First-principles data

4H-barium rhodate (P63/mmc, hexagonal) was studied in r²SCAN, where its percent expansion of the a axis for 1% volume expansion equals 0.36 and its Δc/c (%) per 1% ΔV/V equals 0.28.